Simulation summary

| Compound | Space group | Theory | Remark | Result |
|---|---|---|---|---|
| antiperovskite Li3OF | - | GGA-PBEsol | - | cell volume V 48.55 Å³; number of atoms in the cell 5; volume per atom 9.711 Å³ |
| VNbO4 | I41/a | GGA-PBEsol | - | cell volume V 238.0 Å³; number of formula units Z 4 |
| RbVCrO6 | Imma, orthorhombic | PET-OMat-S (machine-learned potential) | - | cell volume V (36 atoms) 485.9 Å³; volume per atom 13.50 Å³ |
| V6CN2 | P-31m, trigonal | HSE06 | - | cell volume V (9 atoms) 92.19 Å³ |
| MgAu3 | Pmmn, orthorhombic | r²SCAN | - | cell volume V 138.6 Å³; number of formula units Z 2; volume per atom 17.32 Å³ |
| Ga4N3As | Cm, monoclinic | PET-OMat-S (machine-learned potential) | - | cell volume V (Z = 2) 229.9 Å³ |
| Ag2AlGaSe4 | I-4, tetragonal | GGA-PBEsol | - | cell volume V 387.0 Å³; number of atoms in the cell 16 |
| Zn2Ge2SbP3 | C2 | r2SCAN+rVV10 | - | cell volume V 345.3 Å³; number of atoms in the cell 16 |
| Cs2RbAsF6 | Fm-3m, cubic | HSE12s+SOC | - | cell volume V 846.3 Å³; number of atoms in the cell 40 |
| BaScGa8 | C2/m, monoclinic | GGA-PBEsol | - | cell volume V (20 atoms) 401.4 Å³; volume per atom 20.07 Å³ |
| Ta2MoSi2 | P4/mbm | BEEF-vdW | - | cell volume V 154.1 Å³; number of atoms in the cell 10 |
| W2O2(PO4)(P2O7) | P21/c, monoclinic | r2SCAN+U | - | cell volume V 1123 Å³; number of atoms in the cell 72 |
| AgHfSb | P4/nmm, tetragonal | r²SCAN | - | cell volume V 139.4 Å³; number of formula units Z 2 |
| CdPbO3 | Pm-3m, cubic | GGA-PBEsol | - | cell volume V 72.93 Å³; number of formula units Z 1 |
| Ge2IrO6 | P42/mnm, tetragonal | r²SCAN | - | cell volume V 176.8 Å³; number of formula units Z 2 |
| AuAg2Te2 | C2/m, monoclinic | GGA-PBEsol | - | cell volume V 465.0 Å³; number of atoms in the cell 20 |
| Ta3N4 | Pm-3m, cubic | GGA-PBEsol | - | cell volume V 77.35 Å³; number of formula units Z 1 |
| PtNiGe | P4/nmm | r²SCAN | - | cell volume V 81.52 Å³; number of atoms in the cell 6; volume per atom 13.59 Å³ |
| AcAlNpO6 | P312, trigonal | r2SCAN+U | - | cell volume V 130.7 Å³; number of formula units Z 1 |
| K2OsRuO6 | R-3m, rhombohedral | r²SCAN | doubtful | cell volume V (hexagonal axes, 60 atoms) 712.1 Å³; volume per atom 11.87 Å³ |
| FeRuB2 | Imm2, orthorhombic | MACE-MPA-0 (machine-learned potential) | - | cell volume V 76.95 Å³; number of formula units Z 2; volume per atom 9.619 Å³ |
| CdZnSn2O6 | R3, rhombohedral | AM05 | - | cell volume V (hexagonal axes) 368.2 Å³; number of formula units Z 3 |
| Hf2ZrNiCu2Ga3 | Amm2, orthorhombic | r²SCAN | - | cell volume V 282.2 Å³; number of atoms in the cell 18 |
| CuGa2AsS2 | I-4m2, tetragonal | r²SCAN | - | cell volume V 239.6 Å³; number of formula units Z 2; volume per atom 19.97 Å³ |
| trigonal Ti2C | R-3m, rhombohedral | GGA-PBE | - | cell volume V (hexagonal axes) 119.1 Å³; number of atoms in the cell 9 |
| Cu3Ni3In2Sb2 | Pmm2, orthorhombic | LDA | - | cell volume V (10 atoms) 156.0 Å³ |
| Ti2W2AlC3 | P3m1, trigonal | PET-OMAD-S (machine-learned potential) | - | cell volume V 187.5 Å³; number of atoms in the cell 16; volume per atom 11.72 Å³ |
| Y2Al3Sn | Pmm2, orthorhombic | r²SCAN | - | cell volume V 137.8 Å³; number of formula units Z 1 |
| Y2PdAg | P4/mmm | PET-MAD-S 1.6 (machine-learned potential) | - | cell volume V 90.71 Å³; number of atoms in the cell 4 |
| ZnGeN2 | R-3m, rhombohedral | GGA-PBEsol | - | cell volume V (hexagonal axes) 114.1 Å³; number of formula units Z 3 |
| Hg3Zn4S7 | I-4m2 | PET-OMAD-S (machine-learned potential) | - | cell volume V 605.3 Å³; number of atoms in the cell 28; volume per atom 21.62 Å³ |
| HfZrSe2Te2 | Pm, monoclinic | optB88-vdW | - | cell volume V (6 atoms) 172.8 Å³ |